{"formula": "hexagonal tungsten sulfoselenide", "sg": "P-6m2", "case": "Nb_W center, site 1a at 0 0 0, in the growth that favours it most", "xc": "r²SCAN+rVV10 with HSE06 band edges", "remark": "further charges may be stable", "formation energy with Fermi level at valence band top (charge 0) [eV]": 0.16, "formation energy with Fermi level at valence band top (charge -1) [eV]": 0.25}
{"formula": "olivine-type Ca₂SiSe₄", "case": "Co_Ca center, site 4a at 0 0 0, in the growth that favours it most", "xc": "r²SCAN+rVV10 with HSE06 band edges", "formation energy with Fermi level at valence band top (charge +2) [eV]": 0.27, "formation energy with Fermi level at valence band top (charge +1) [eV]": 0.00, "formation energy with Fermi level at valence band top (charge 0) [eV]": 0.61, "formation energy with Fermi level at valence band top (charge -1) [eV]": 3.00}